Calculated properties

CoScSi3 (Cmmm, No. 65) by r²SCAN => net magnetic moment 0.00 μB/formula unit
SnAgMn2Se4 (I-42m, No. 121) by r²SCAN (remark: doubtful) => net magnetic moment per f.u. 0.01 μB
Cd2IrReB2 (P-3m1, No. 164) by r2SCAN+rVV10 => magnetic moment per formula unit 0.00 μB
Au2MoB4 (P-3m1, No. 164) by r²SCAN => magnetic moment 0.00 μB/formula unit
ReAl15Cu8Ag8S32 (P-4, No. 81) by r2SCANh => total spin moment per formula unit 0.00 μB
NiFe2V (R-3m, No. 166) by PBEsol+SOC => net magnetisation 4.46 μB per formula unit
V7Si2N10 (P63/mmc, No. 194) by r²SCAN (remark: the magnetic order is undecided) => magnetic moment 0.65 μB per formula unit
CuIrMn2 (C2/m, No. 12) by GGA-PBE => net moment per formula unit 0.00 μB
geigerite Mn5(HAsO4)2(AsO4)2·10H2O by r2SCAN+U => total magnetic moment 5.00 μB per formula unit
DyPt2Si2 (I4/mmm) by r2SCAN+rVV10 (remark: 4f moments left out) => total spin moment per formula unit 0.00 μB
SnCuCo2 (P4/mmm, No. 123) by GGA-PBEsol (remark: another spin order may be lower) => net magnetic moment 1.24 μB/formula unit
Be2Li3I7 (C2/m, No. 12) by r2SCAN+rVV10 => magnetic moment 0.00 μB/formula unit
VTaSnS6 (Cm, No. 8) by LDA (remark: another spin order may be lower) => magnetic moment per formula unit 1.46 μB
Sn7Fe7F34 (C2/m, No. 12) by PBEsol0 (remark: not the ground state) => total magnetic moment per formula unit 34.00 μB
VMgO2 (R-3m, No. 166) by r2SCANh => net moment per formula unit 0.00 μB
dipotassium dodecahydrododecaborate (Fm-3, No. 202) by r2SCAN+rVV10 => total spin moment 0.00 μB per formula unit
CoAl31 (Pm-3m) by r²SCAN => total spin moment per formula unit 0.00 μB
Sn2Ge3Te5 (R3m, No. 160) by r2SCAN+rVV10 => net magnetic moment 0.00 μB per formula unit
Ga3LaCaS7 (P21, No. 4) by r2SCAN+rVV10 => total spin moment per formula unit 0.00 μB
K2NiWO10P2 (P41212, No. 92) by r2SCAN+U (remark: the magnetic order is undecided) => total spin moment 2.00 μB per formula unit
NaTi6Mn2O13 (R-3) by r²SCAN (remark: another spin order may be lower) => magnetic moment per formula unit 13.00 μB
Ir2BaO5 (R-3m, No. 166) by r²SCAN => total magnetic moment per formula unit 0.00 μB
Ru4Tl4O13 (F-43m, No. 216) by r²SCAN => magnetic moment 0.00 μB per formula unit
SbAsTe3 (P3m1) by optB86b-vdW => magnetic moment per formula unit 0.00 μB